According to r²SCAN+U, FeCrV4O12 [C2] (at 600 K) has a median heat-carrier MFP of 15 nm, a median group velocity of heat-carrying phonons of 3.1 km/s and a thermal-conductivity-weighted median phonon lifetime of 3.8 ps.
At the r²SCAN level, orthorhombic AlO8Sr4Ta [Cmmm, #65] (at T = 600 K) shows a median heat-carrier MFP of 15 nm, a median group velocity of heat-carrying phonons of 3.2 km/s and a thermal-conductivity-weighted median phonon lifetime of 4.7 ps.
At the r²SCAN level, τ4-Al3FeSi2 [Pbcn, #60] (at T = 600 K) shows a median heat-carrier MFP of 17 nm, a median group velocity of heat-carrying phonons of 4.4 km/s and a thermal-conductivity-weighted median phonon lifetime of 3.2 ps.
At the r²SCAN+U level, monoclinic Ni2O4Sr [P2_1/m, #11] (at T = 300 K) shows a median heat-carrier MFP of 18 nm, a median group velocity of heat-carrying phonons of 2.9 km/s and a thermal-conductivity-weighted median phonon lifetime of 5.4 ps.
According to r²SCAN+rVV10, cubic GeSe4Y2 [Fd-3m, #227] (at T = 300 K) has a median heat-carrier MFP of 15 nm, a median group velocity of heat-carrying phonons of 1.6 km/s and a thermal-conductivity-weighted median phonon lifetime of 7.3 ps.
According to r²SCAN+U, orthorhombic LiO8U3 [Amm2, #38] (at T = 600 K) has a median heat-carrier MFP of 11 nm, a median group velocity of heat-carrying phonons of 2.8 km/s and a thermal-conductivity-weighted median phonon lifetime of 3.3 ps.
According to r²SCAN, triclinic AuGd3O6 [P-1, #2] (at T = 300 K) has a median heat-carrier MFP of 99 nm, a median group velocity of heat-carrying phonons of 2.7 km/s and a thermal-conductivity-weighted median phonon lifetime of 30 ps.
At the r²SCAN level, trigonal Ca2O3Sr [P-3m1, #164] (at T = 600 K) shows a median heat-carrier MFP of 13 nm, a median group velocity of heat-carrying phonons of 3.7 km/s and a thermal-conductivity-weighted median phonon lifetime of 3.3 ps.